DFT results

formula, space group, method, result
Hf₄Ba₅S₁₃, "I4/mmm, #139", r2SCAN+rVV10, distance to the next valence band 0.00 eV
PbPO₂Br, "I4mm, #107", PET-OMAD-S (machine-learned potential), lowest optical phonon at the zone centre (negative if imaginary) -494.3 cm⁻¹